Computed values

orthorhombic Mg2La4HgSn (#47) by DFT-r2SCAN → volume of the conventional unit cell 246.3 Å³, number of atoms in the cell 8
monoclinic SnVF4 (#14) by r2SCAN+U+rVV10 → conventional cell volume (24 atoms) 343.4 Å³
Fe2NiGaN (P4/mmm) by PET-OMat-S (machine-learned potential) → conventional cell volume 54.31 Å³, number of atoms in the cell 5
tetragonal KAgH2F4 (#97) by mBEEF → unit cell volume (16 atoms) 205.3 Å³
monoclinic Zn2MnO3 (#9) by r2SCAN+U → unit cell volume (24 atoms) 295.0 Å³
triclinic ScMgNi5 (#1) by DFT-r2SCAN → cell volume (21 atoms) 267.5 Å³
orthorhombic HfTiGe2 (#38) by DFT-PBEsol → unit cell volume (8 atoms) 135.7 Å³
trigonal Sn2SSe3 (#164) by MACE-MPA-0+D3(BJ) (machine-learned potential) → unit-cell volume (12 atoms) 298.7 Å³, volume per atom 24.89 Å³
hexagonal CaZnOTe (#186) by DFT-r2SCAN → unit cell volume 171.2 Å³, number of formula units Z 2, volume per atom 21.40 Å³
orthorhombic Ga3S4 (#44) by r2SCAN+rVV10 → unit cell volume 696.6 Å³, number of formula units Z 4
rhombohedral Mg3BeS2Se2 (#160) by DFT-PBEsol → unit cell volume (hexagonal axes) 529.5 Å³, number of atoms in the cell 24
La3NiPt (R3) by DFT-r2SCAN → cell volume (hexagonal axes, 45 atoms) 1207 Å³
Heusler Rh2MnSn (#225) by MACE-MPA-0 (a learned potential that was trained on PBE), at its own relaxed structure and not DFT's → unit cell volume (Z = 4) 250.2 Å³
tetragonal Mg2ScAl (#139) by PET-OMat-S (machine-learned potential) → cell volume V (Z = 4) 335.8 Å³
LiGeBiTe3 (P3m1) by rev-vdW-DF2 → unit cell volume 177.9 Å³, number of formula units Z 1
tetragonal In2BiSe (#141) by r2SCAN+rVV10 → unit-cell volume (16 atoms) 438.6 Å³, volume per atom 27.41 Å³